Computed values

Task: estimate the r2SCAN+rVV10 result for Cl6 K1 Pm1 Sr1 in P-31c.
Answer: Sr NQCC (absolute value) 17.0 MHz, Sr NQR frequency ν_NQR (highest line) 2.83 MHz, V_zz(Cl) -2.91 ×10²¹ V/m², η_Q(Cl) 0.70, Cl NQCC (absolute value) 5.75 MHz and Cl NQR frequency ν_NQR (highest line) 3.10 MHz